First-principles data

## BaCaSn3 [Cmcm]
DFT-r2SCAN results
intraband plasma frequency: 2.89 eV
root-mean-square Fermi velocity: 5.84 ×10⁵ m/s
electrical resistivity times electron MFP: 36.2 ×10⁻¹⁶ Ω m²
smallest principal plasma frequency: 1.69 eV
maximum plasma energy ħω_p: 3.51 eV
resistivity × MFP along the best axis: 25.4 ×10⁻¹⁶ Ω m²

## HfV3Si2C6 [P3m1]
DFT-PBEsol results
mean atomic volume: 11.6 Å^3/atom

## rhombohedral Tl₄MnSnF₁₂ [R3̄m, No. 166], (0001)-plane biaxial strain: +0.5%
DFT-r2SCAN results
conduction-band effective mass: 4.65 m_e

## LaSc2MgCu4 [R-3m]
DFT-r2SCAN results
L* (CIELAB colour): 79
a*: -2
colour coordinate b*: 9
metric chroma C*ab: 9

## orthorhombic Y₂AgSe [Cmcm, No. 63], (110) surface, terminated by Ag over Y
DFT-r2SCAN results
work function Φ: 3.39 eV

## Rb3NbO4 [I-42m]
BEEF-vdW results
mean atomic volume: 25.6 Å^3/atom

## Mg4Pd5Zn [P4/mmm]
DFT-r2SCAN results
ε2^inter(3 eV): 7.2
ε2^inter(5 eV): 4.6

## orthorhombic Ca₃LaTe₄ [Cmmm, No. 65]
PET-OMAD-S (machine-learned potential) results
K0: 42 GPa